DFT results

PtRuNi$_6$ (space group P4/mmm)
functional: DFT (r2SCAN)
remark: metallic, and in good metals electrons carry most of the heat
bulk over shear modulus: 2.31
longitudinal sound speed: 5.51 km/s
transverse sound speed: 2.89 km/s
mean sound speed: 3.23 km/s
Debye temperature: 423 K
minimum lattice thermal conductivity: 1.2 W/(m K)

Pt4Au (space group Immm)
functional: DFT (r2SCAN)
energy of formation: 0.04 eV per atom